When C2N4Zr (Pbcn, no. 60) is calculated with r²SCAN+rVV10, the magnetic moment is 0.00 μB per formula unit. We ran r²SCAN+rVV10 on lithium aluminum disulfide (LiAlS2) (Pna21, no. 33) and found that its magnetic moment is 0.00 μB per formula unit. We ran DFT (r2SCAN) on KCrAs2S7 (C2) and found that its magnetic moment is 0.00 μB per formula unit. When Sb3Sc2Zr3 (P63/mcm, no. 193) is calculated with DFT (r2SCAN), the magnetic moment is 1.55 μB per formula unit.